At the PET-OMat-S (machine-learned potential) level, hexagonal Ti$_{2}$RuNiAl$_{2}$ (P$\bar{6}$m2, no. 187) shows a lowest optical phonon at the zone centre (negative if imaginary) of -89.47 cm⁻¹. At the DFT (r2SCAN) level, tetragonal LaOBr (P4/nmm, no. 129) shows a lowest optical phonon at the zone centre (negative if imaginary) of 90.14 cm⁻¹, a mean electronic relative permittivity of 4.295, a long-wavelength refractive index (mean over directions) of 2.072 and a birefringence (extraordinary less ordinary index) of -0.076. Experimentally, LaOBr (tetragonal, P4/nmm) has a refractive index of 2 (Tb- or Tm-doped phosphor). According to DFT (PBEsol), B5P3AsSb (R3m) has a lowest optical phonon at the zone centre (negative if imaginary) of 89.81 cm⁻¹. At the MACE-MPA-0 (machine-learned potential) level, WPtCu (P4/nmm) shows a lowest optical phonon at the zone centre (negative if imaginary) of 40.86 cm⁻¹. At the PET-MAD-S 1.6 (machine-learned potential) level, rhombohedral ordered Mg$_{0.2}$Cd$_{0.8}$S (R3m, no. 160) (-3.6% biaxial (11$\bar{2}$0) strain at constant perpendicular cell length) shows a lowest optical phonon at the zone centre (negative if imaginary) of 22.55 cm⁻¹. At the DFT (r2SCAN) level, monoclinic Sr$_{2}$CP$_{2}$BrI (Cm, no. 8) shows a lowest optical phonon at the zone centre (negative if imaginary) of 39.77 cm⁻¹, a mean electronic relative permittivity of 4.492 and a long-wavelength refractive index (mean over directions) of 2.119. According to DFT (PBEsol), monoclinic CaPb$_{2}$MoO$_{6}$ (C2/m, no. 12) has a lowest optical phonon at the zone centre (negative if imaginary) of -26.41 cm⁻¹, a mean electronic relative permittivity of 7.210 and a long-wavelength refractive index (mean over directions) of 2.685. At the hybrid DFT (HSE06) level, monoclinic ordered AuAlSe$_{0.5}$S$_{1.5}$ (Cm, no. 8) (same cell size and shape as Au$_{2}$Ga$_{2}$SeS$_{3}$) shows a lowest optical phonon at the zone centre (negative if imaginary) of 55.39 cm⁻¹. According to hybrid DFT (HSE06), monoclinic ordered TiTe$_{0.75}$Se$_{0.25}$ (C2, no. 5) has a lowest optical phonon at the zone centre (negative if imaginary) of 105.5 cm⁻¹. At the PET-OMAD-S+D3(BJ) (machine-learned potential) level, rhombohedral Ga$_{5}$NP$_{4}$ (R3m, no. 160) shows a lowest optical phonon at the zone centre (negative if imaginary) of 52.52 cm⁻¹. At the CHGNet 0.3.0 (machine-learned potential) level, C40 VSi$_{2}$ (P6$_{2}$22, no. 180) shows a lowest optical phonon at the zone centre (negative if imaginary) of 66.49 cm⁻¹. According to PET-OMat-S (machine-learned potential), monoclinic NiBi$_{2}$ (C2/m, no. 12) (+2.4% uniaxial deformation along [001]) has a lowest optical phonon at the zone centre (negative if imaginary) of 52.12 cm⁻¹.